First-principles data

compound & symmetry & theory & result \\
\hline
monoclinic ZrVO4 & C2/m & r2SCAN+U & volume of the conventional unit cell (24 atoms) 315.4 Å³ \\
C19Cr2Fe3O19Sb2 & P-1 & r2SCAN+rVV10 & volume of the conventional unit cell 1371 Å³; number of formula units Z 2; volume per atom 15.23 Å³ \\
Rb2Li4UO6 & P-3m1 & PBEsol+U+D3(BJ) & volume of the conventional unit cell 171.9 Å³; number of formula units Z 1; volume per atom 13.22 Å³ \\
LiLaCoAl2 & P4/mmm & r²SCAN & volume of the conventional unit cell (5 atoms) 96.34 Å³ \\
rhombohedral Hf2Cu3Ga & R-3m & r²SCAN & volume of the conventional unit cell (hexagonal axes, 18 atoms) 272.6 Å³; volume per atom 15.14 Å³ \\
monoclinic Co2AgCuSn4 & P2/m & PET-OMat-S (machine-learned potential) & volume of the conventional unit cell 153.8 Å³; number of atoms in the cell 8; volume per atom 19.22 Å³ \\
orthorhombic Cu2CdGeS4 (copper cadmium germanium sulfide) & Ama2 & r²SCAN & volume of the conventional unit cell 644.6 Å³; number of formula units Z 4 \\
rock-salt RbH & Fm-3m & GGA-PBE & volume of the conventional unit cell (8 atoms) 219.3 Å³; volume per atom 27.41 Å³ \\